According to r2SCAN+rVV10, HfSnSeS₂ in Pnma, #62 has a volume of the unit cell (Z = 4) of 491.0 Å³ and a volume per atom of 24.55 Å³. At the PBEsol level, KSbSe₂ in R-3m, #166 shows a volume of the unit cell (hexagonal axes, 12 atoms) of 341.8 Å³ and a volume per atom of 28.48 Å³. At the optB86b-vdW level, ZrBr in R-3m, #166 shows a volume of the unit cell (hexagonal axes, Z = 6) of 298.9 Å³. At the HSE06 level, Hf₂TiN₃ in Immm, #71 shows a volume of the unit cell (Z = 2) of 131.0 Å³.